Calculated properties

Calculations on Pb2AlTaO6 in P4/mmm with DFT (LDA) yield a volume of the unit cell (Z = 1) of 119.0 Å³ and a volume per atom of 11.90 Å³.
With vdW-DF2, we obtain for orthorhombic BAl<sub>3</sub>N<sub>3</sub>P in Amm2 a unit cell volume of 186.5 Å³ and a number of atoms in the cell of 16.